When ScPtZn11 [#12] is calculated with DFT (r2SCAN), the C44 is 70.9 GPa, the C55 is 51.2 GPa, the C66 is 41.4 GPa, the C15 is -2.7 GPa, the C25 is 0.1 GPa and the C35 is 8.7 GPa.